{"formula": "K3NaTh2Se6", "sg": "C2/m", "xc": "r2SCAN+rVV10", "principal EFG component Vzz at the Na site [×10²¹ V/m²]": 0.57, "ηQ(Na)": 0.05, "magnitude of the Na quadrupole coupling constant [MHz]": 1.44, "highest ν_NQR(Na) [MHz]": 0.721, "principal EFG component Vzz at the Th site [×10²¹ V/m²]": 12.0, "ηQ(Th)": 0.33}
{"formula": "RbGdCdTe3", "sg": "Cmcm", "xc": "r2SCAN+rVV10 shifted to the HSE06 gap", "a-axis refractive index at 589 nm": 2.92, "index of refraction along b at a wavelength of 589 nm": 2.69, "refractive index along the c axis at 589 nm": 2.90}
{"formula": "In4AlBi5", "sg": "I-4", "xc": "DFT (r2SCAN)", "atomic volume [Å³/atom]": 37}
{"formula": "Gd3CuO6", "sg": "P-1", "case": "double counting: following, bands: r2scan, kelvin: 600", "xc": "r2SCAN+DMFT at 600 K with no U on the anions", "magnetic-ion character at the poorer band edge in DMFT, set to 0 if gapless or if a wide band determines the gap [%]": 0.00}